First-principles data

trigonal ZrMo2O8 (No. 164) by r2SCAN+D3(BJ) (remark: doubtful: two programs disagree under rVV10) -> unit-cell volume 174.4 Å³, number of formula units Z 1
cubic NbMo (No. 221) by r2SCAN -> cell volume V (2 atoms) 33.41 Å³
monoclinic V2AlO6 (No. 12) by r2SCAN -> unit-cell volume (Z = 2) 216.7 Å³
MgCo4Ga3 (R-3m) by r2SCAN -> unit cell volume (hexagonal axes) 282.6 Å³, number of formula units Z 3
B2 ZrCo (Pm-3m) by r2SCAN -> unit cell volume 33.06 Å³, number of atoms in the cell 2
CrGa2 (P6/mmm) by SCAN -> cell volume (Z = 1) 45.77 Å³
monoclinic Na15TlPt8H16F64 (No. 5) by r2SCAN -> unit cell volume (Z = 2) 2440 Å³
tetragonal Fe2CoCu (No. 123) by r2SCAN -> cell volume V 46.72 Å³, number of atoms in the cell 4, volume per atom 11.68 Å³
orthorhombic CdAlON (No. 26) by r2SCAN -> unit cell volume 103.7 Å³, number of formula units Z 2
monoclinic In4SeS3 (No. 8) by HSE06+D3(BJ) -> volume of the conventional unit cell 419.1 Å³, number of formula units Z 2, volume per atom 26.20 Å³
trigonal LaIn2Ge2 (No. 164) by r2SCAN -> unit cell volume 130.7 Å³, number of formula units Z 1
trigonal TaC (No. 156) by PET-OMAD-S (machine-learned potential) -> unit cell volume (20 atoms) 275.2 Å³
monoclinic KH3NBr (No. 4) by PBEsol -> conventional cell volume (12 atoms) 242.7 Å³
orthorhombic PtAu2Cu (No. 65) by HSE06 -> cell volume 125.6 Å³, number of formula units Z 2, volume per atom 15.70 Å³
Cs2TlAs5S9 (P1) by r2SCAN -> cell volume (Z = 1) 530.6 Å³
monoclinic PdFe8Pt3 (No. 10) by PBEsol -> cell volume V 152.8 Å³, number of formula units Z 1
orthorhombic Ta3VW4 (No. 65) by PET-MAD-S 1.6 (machine-learned potential) -> cell volume (Z = 2) 261.2 Å³
cubic Ru2MnSb (No. 225) by r2SCAN -> volume of the conventional unit cell 239.5 Å³, number of atoms in the cell 16, volume per atom 14.97 Å³
orthorhombic Ni3B (No. 62) by r2SCAN -> unit-cell volume 146.2 Å³, number of atoms in the cell 16
monoclinic Fe3Co3Rh2 (No. 8) by r2SCAN -> volume of the unit cell 197.0 Å³, number of atoms in the cell 16, volume per atom 12.31 Å³
rhombohedral BaNi2Si (No. 160) by HSE06 -> volume of the conventional unit cell (hexagonal axes, 12 atoms) 242.5 Å³, volume per atom 20.20 Å³
orthorhombic ThTlAuSe3 (No. 63) by PBEsol -> unit cell volume (Z = 4) 641.4 Å³
triclinic ZrGe2S2O4 (No. 1) by PBE+U -> cell volume (9 atoms) 162.8 Å³
2H-SiC (P63mc) by Tersoff (force field) -> volume of the conventional unit cell 39.19 Å³, number of formula units Z 2
tetragonal CsNa2BN2 (No. 139) by r2SCAN -> unit cell volume (12 atoms) 198.9 Å³
cubic TiNiCuAl (No. 216) by LDA -> unit cell volume (Z = 4) 197.4 Å³, volume per atom 12.34 Å³
trigonal CsCd2AlTe4 (No. 152) by r2SCAN -> conventional cell volume 881.8 Å³, number of formula units Z 3, volume per atom 36.74 Å³
monoclinic Mg19Sb13 (No. 10) by r2SCAN+rVV10 -> cell volume (Z = 2) 2162 Å³, volume per atom 33.78 Å³
tetragonal SrRu2Sn2B (No. 123) by r2SCAN -> volume of the unit cell 114.7 Å³, number of atoms in the cell 6, volume per atom 19.11 Å³
monoclinic ScTaSb2Cl2 (No. 10) by r2SCAN+D3(BJ) -> volume of the conventional unit cell (Z = 1) 143.8 Å³
tetragonal KBaOH (No. 129) by SevenNet-l3i5 (machine-learned potential) -> cell volume V (8 atoms) 179.2 Å³, volume per atom 22.40 Å³
monoclinic RbAu(N3)4 (No. 15) by r2SCAN -> volume of the conventional unit cell (56 atoms) 904.4 Å³